r²SCAN predicts that SrNi5B2 (space group Immm, #71) has a R at λ = 450 nm of 55 %, a R at λ = 550 nm of 59 %, a R at λ = 633 nm of 62 % and a R at λ = 650 nm of 62 %. r²SCAN+rVV10 gives CsFeUSe3 (space group Cmcm) an ω_p of 1.45 eV, a root mean square (RMS) electron velocity on the Fermi surface of 2.67 ×10⁵ m/s, a ρ_0λ product of 65.4 ×10⁻¹⁶ Ω m², a min. plasma freq. of 0.12 eV, a maximum plasma energy ħω_p of 1.81 eV and a best-axis ρλ of 40.3 ×10⁻¹⁶ Ω m². PBEsol+DMFT predicts that NiIr2 (space group P-3m1) (on the lattice of RuIr2) has a maximum long-time d-shell magnetic moment in the paramagnetic phase of 0.212 μ_B, a largest instantaneous d-electron local moment of 1.054 μ_B and a quasiparticle mass renormalisation of 1.356. PBEsol gives Sc4RuCo (space group I422, #97) (under 6 GPa pressure) a calculated energy band gap of 0.00 eV. r²SCAN+rVV10 predicts that CsBaSb (space group P63/mmc) has an avg. Bader vol. (Cs) of 36.1 Å^3, an avg. Bader vol. (Ba) of 31.2 Å^3 and an avg. Bader vol. (Sb) of 56.6 Å^3. r²SCAN+rVV10 with HSE06 band edges predicts that interstitial Ag in Ag2HgI4 (space group P-42m) has an unpaired-electron count n_unp at a net charge of +1 of 0.00, an unpaired-electron count n_unp at a net charge of 0 of 1 and an unpaired-electron count n_unp at a net charge of -1 of 0.00. r²SCAN gives K3TbF6 (space group P21/c, #14) (remark: 4f moments left out) a net magnetization of 0.00 μ_B/atom. r²SCAN+rVV10 predicts that TiAl(101) bonded to Ta2O5(111) (B-type pentoxide type) has an interlayer distance at the interface of 1.39 angstrom. r²SCAN+U+rVV10 predicts that Mn2WO7 (space group P21/c) has a net magnetization of 0.00 μ_B/atom. r²SCAN+SOC predicts that Sr3ZnSb2O9 (space group P-3m1, #164) has a S_undoped(900 K) of -645 μV K⁻¹. r²SCAN gives CaAu11Ga (space group C2/m) a ρλ product along the least favorable axis of 20.7 ×10⁻¹⁶ Ω m². r²SCAN+rVV10 predicts that the (001) surface plane of germanium disulfide (space group P42/nmc, #137) (terminated by S over Ge, from the bulk band edges) has a surface ionization energy of 5.96 eV. r²SCAN with HSE06 band edges predicts that Cr substituting for Ga (CrGa) in Ga3AlP4 (space group I-42m, #121) (Wyckoff site 2a, (x, y, z) = (0, 0, 0), atomic chemical potentials minimizing the defect formation energy) has a defect formation enthalpy with the Fermi energy at midgap of 1.50 eV. r²SCAN gives ThCo5 (space group P6/mmm, #191) a net magnetization of 0.96 T and an abs((N_↑ − N_↓)/(N_↑ + N_↓)) at E_F of 72 %. Measurements on it find a saturation moment per atom of 0.783 μB (0 K). r²SCAN+U and HSE06 predicts that Li2FeSiO4 (space group Pmn21) has a largest ω_LO among the polar modes of 1005 cm-1. r²SCAN gives Rh5Ga4Al (space group P4/mmm, #123) a R at λ = 450 nm of 47 %, a R at λ = 550 nm of 45 %, a R at λ = 633 nm of 43 % and a R at λ = 650 nm of 43 %. r²SCAN predicts that YNi2Ge2 (space group I4/mmm, #139) has an electron–phonon coupling constant λ of 0.44, a proportion of the total e-ph coupling strength λ carried by the three lowest-lying branches of 50 %, a T_c of 0.46 K, a superconducting critical temperature T_c (anisotropic calculation) of 0.58 K, a McMillan T_c of 0.54 K and a critical temperature T_c estimated with the Allen–Dynes equation of 0.55 K. r²SCAN predicts that Ca2MnCu3Ge4 (space group P-4m2, #115) has an incompressibility of 83 GPa. r²SCAN+rVV10 gives Rb3InBi2 (space group Ibam, #72) an energy separation between the two highest valence bands of 0.01 eV. r²SCAN gives Cu2Ge3O8 (space group C2/m, #12) a K/G of 2.08, a longitudinal elastic wave velocity (v_l) of 6.77 km/s, a transverse sound velocity of 3.66 km/s, a mean sound velocity v_m of 4.09 km/s, a T_D of 559 K and a minimum phonon thermal conductivity of 1.7 W/(m·K). HSE06 gives Ba on Sn's site in Ba3Sn2O7 (space group I4/mmm) (remark: further charges may be stable) a (+/2+) defect level above the top of the valence band of 1.12 eV, a (+/2+) defect level below the bottom of the conduction band of 2.42 eV, a (-/+) defect level above the top of the valence band of 1.29 eV, a (-/+) defect level below the bottom of the conduction band of 2.25 eV, a (2-/-) defect level above the top of the valence band of 1.68 eV and a (2-/-) defect level below the bottom of the conduction band of 1.86 eV. PBEsol gives Nb2CN (space group Pmma) an intrinsic resistivity at 300 K of 22.0 μΩ-cm. r²SCAN predicts that Ba3AgAl (space group P21/m, #11) has a Ba 5p orbital occupancy per atom of 6.0, a centroid of the occupied Ba 5p PDOS (E_F = 0) of -14.44 eV, an Ag 4d orbital occupancy per atom of 9.9, a centroid of the occupied Ag 4d PDOS (E_F = 0) of -4.77 eV, an Al 3p orbital occupancy per atom of 2.9 and a centroid of the occupied Al 3p PDOS (E_F = 0) of -1.46 eV. HSE06 predicts that the N interstitial (N_i) in SrTiO3 glass (remark: this method failed its lab check; a learned potential made the glass) has a standard deviation of the (0/-3) charge transition level above the VBM across sites of 0.28 eV and a standard deviation of the (+1/-3) charge transition level above the VBM across sites of 0.22 eV. r²SCAN+rVV10 predicts that ZnInAlTeSe3 (space group P1) has a K/G of 1.86, a longitudinal elastic wave velocity (v_l) of 3.72 km/s, a transverse sound velocity of 2.08 km/s, a mean sound velocity v_m of 2.31 km/s, a T_D of 230 K and a minimum phonon thermal conductivity of 0.49 W/(m·K). HSE06 predicts that ScCoNiSn (space group F-43m) has a calculated energy band gap of 0.00 eV. r²SCAN+rVV10 with HSE06 band edges gives interstitial H in CaCdSn2Se4 (space group P2/m) (in the growth that favours it most) a defect formation enthalpy with the Fermi energy at midgap of 1.70 eV. r²SCAN predicts that Ta3W2Mo3 (space group Immm, #71) has an incompressibility of 260 GPa. r²SCAN+rVV10 predicts that the (0001) surface plane of LiSn2Te3 (space group R-3m, #166) has an E_surf of 0.18 J/m². r²SCAN gives the (010) surface plane of vaterite-type gadolinium borate (space group C2/c, #15) a surface ionization energy of 6.19 eV. PET-OMat-S+D3(BJ) (machine-learned potential) predicts that C5H8Cl8V2O5 (space group P21/c, #14) has a Hill-averaged shear modulus G_H of 7.33 GPa, a Young's modulus E in the Hill approximation of 17.45 GPa and a Poisson's ratio (Voigt–Reuss–Hill average) of 0.191. rev-vdW-DF2 gives a free-standing 2D crystal of TeP2O6F2 (space group P-3, #147) (1-layer) a ΔH_f of -2.02 eV atom⁻¹.